{"compound": "orthorhombic Fe1 Ga5 Ru6", "space_group": "Cmmm, #65", "method": "r2SCAN meta-GGA", "electron occupation of the 3d subshell per iron atom": 6.4, "occupied Fe 3d band center relative to the Fermi level [eV]": -3.46, "electron occupation of the 4d subshell per ruthenium atom": 7.5, "occupied Ru 4d band center relative to the Fermi level [eV]": -2.21, "electron occupation of the 4s subshell per gallium atom": 1.0, "occupied Ga 4s band center relative to the Fermi level [eV]": -7.48}
{"compound": "Sr2HgP2", "space_group": "Cmc21", "method": "r²SCAN+rVV10", "electron occupation of the 5d subshell per mercury atom": 9.9, "band center ε_5d − E_VBM of occupied Hg states [eV]": -7.32, "electron occupation of the 3p subshell per phosphorus atom": 4.7, "band center ε_3p − E_VBM of occupied P states [eV]": -1.75}
{"compound": "tetragonal Cu1 Sb1 V1", "space_group": "I4/mmm, #139", "method": "r2SCAN meta-GGA", "electron occupation of the 5p subshell per antimony atom": 3.8, "occupied Sb 5p band center relative to the Fermi level [eV]": -3.66}
{"compound": "monoclinic Ba1 O8 P2 Th1", "space_group": "C2/c, #15", "method": "r2SCAN meta-GGA", "electron occupation of the 3p subshell per phosphorus atom": 1.0, "band center ε_3p − E_VBM of occupied P states [eV]": -4.72, "electron occupation of the 2p subshell per oxygen atom": 5.0, "band center ε_2p − E_VBM of occupied O states [eV]": -2.34}